| Compound | Symmetry | System | Method | Remark | Result |
|---|---|---|---|---|---|
| ordered CaAuP0.5Sb0.5 | P3m1 | 4 GPa | HSE06 | without LO-TO splitting | ω_max(Γ) 246 1/cm |
| ordered Cd0.8Hg0.2O | C2/m | ε_biax = +1.2% in the (001) plane | r2SCAN | - | strain energy Es 1.915 meV atom⁻¹; ⟨σ∥⟩ (tension positive) 2.025 GPa |
| IrNiZr2 | P2_1/m | - | r2SCAN | - | D(EF) with spin-orbit interaction 0.75 per eV per atom; atomization energy per atom with SOC 6.27 eV/atom |
| SnVNbTi | F-43m | - | r2SCAN | - | spectral reflectance R(λ) at 450 nm 59 %; spectral reflectance R(λ) at 550 nm 51 %; spectral reflectance R(λ) at 633 nm 49 %; spectral reflectance R(λ) at 650 nm 49 % |